First-principles data

Ta₂WCu (space group P4/mmm) by DFT-r2SCAN -> conventional cell volume (Z = 1) 63.72 Å³
Li₂MnHfO₄ (space group I-4m2) by r2SCAN+U -> conventional cell volume 166.6 Å³, number of formula units Z 2
NdAuAl (space group P6₃/mmc) by MACE-MPA-0 (machine-learned potential) -> conventional cell volume (6 atoms) 136.5 Å³, volume per atom 22.75 Å³
RhCo₃ (space group Imm2) by PET-OMat-S (machine-learned potential) -> conventional cell volume (Z = 2) 94.56 Å³, volume per atom 11.82 Å³
PdNiB (space group Pmn2₁) by WC -> conventional cell volume 66.49 Å³, number of formula units Z 2
V₆BC₃ (space group Amm2) by DFT-r2SCAN -> conventional cell volume 185.2 Å³, number of atoms in the cell 20
NiPtO₃ (space group R-3) by DFT-r2SCAN -> conventional cell volume (hexagonal axes, Z = 6) 315.9 Å³
MnAlSi (space group I4mm) by DFT-r2SCAN -> conventional cell volume 71.22 Å³, number of atoms in the cell 6, volume per atom 11.87 Å³
Ba2Sr4N3H3 (space group C2/m) by PET-OMAD-S (machine-learned potential) -> conventional cell volume (24 atoms) 482.6 Å³, volume per atom 20.11 Å³
Zn₄SnGeSi₂N₈ (space group P1) by PET-OMAD-S (machine-learned potential) -> conventional cell volume 180.3 Å³, number of formula units Z 1, volume per atom 11.27 Å³
CrMoO₆ (space group Pmc2₁) by DFT-PBEsol -> conventional cell volume 246.6 Å³, number of atoms in the cell 16
HfGeW2Si2 (space group Amm2) by MACE-MPA-0 (machine-learned potential) -> conventional cell volume (Z = 2) 185.9 Å³
Ge₂C₃ (space group Imma) by PET-OMAD-S (machine-learned potential) -> conventional cell volume 235.0 Å³, number of atoms in the cell 20
In₃AuAl₃Ge₂ (space group P-62m) by DFT-HSE06 -> conventional cell volume (Z = 1) 180.9 Å³
BeMg₃Te₄ (space group P-43m) by BEEF-vdW -> conventional cell volume 252.7 Å³, number of atoms in the cell 8
FeSb₂ (space group I4/mcm) by PET-OMat-S (machine-learned potential) (remark: not the ground state) -> conventional cell volume 240.1 Å³, number of atoms in the cell 12, volume per atom 20.01 Å³
LaAlS₃ (space group R-3c) by PET-MAD-S 1.6 (machine-learned potential) -> conventional cell volume (hexagonal axes) 615.6 Å³, number of formula units Z 6
Ti3TaN (space group Pm-3m) by MS0 -> conventional cell volume 72.16 Å³, number of atoms in the cell 5, volume per atom 14.43 Å³
Ta (space group Pm-3n) by DFT-r2SCAN -> conventional cell volume (8 atoms) 148.5 Å³
Na4ReO5 (space group P-1) by DFT-r2SCAN -> conventional cell volume (20 atoms) 235.8 Å³
PuZr2F11 (space group Ibam) by DFT-r2SCAN -> conventional cell volume 866.9 Å³, number of atoms in the cell 56
IrBr₃ (space group C2/m) by r2SCAN+rVV10 -> conventional cell volume (16 atoms) 418.7 Å³, volume per atom 26.17 Å³
AgCuAl₂ (space group Pmmm) by PET-OMAD-S (machine-learned potential) -> conventional cell volume (4 atoms) 58.21 Å³
9R Li (space group R-3m) by DFT-r2SCAN -> conventional cell volume (hexagonal axes) 183.2 Å³, number of atoms in the cell 9, volume per atom 20.36 Å³